Calculated properties

formula  symmetry  functional  remark  result
Zr4Co5Ag3Sn4 intermetallic  P-43m  r²SCAN  doubtful; another spin order may be lower  net magnetic moment 4.67 μB/formula unit
sodium iron oxide Na2FeO3  Cc  r2SCAN+U  -  M_tot per f.u. 0.00 Bohr magnetons
ZrNbBe4 intermetallic  F-43m  r²SCAN  -  M_tot per f.u. 0.00 Bohr magnetons
ScZrC2  R-3m  r²SCAN  -  total moment μ_tot 0.00 μB per formula unit